When Rb₂CrBrCl₃ (Aea2) is calculated with r²SCAN+U+rVV10, the atomic volume is 29.5 A^3/atom.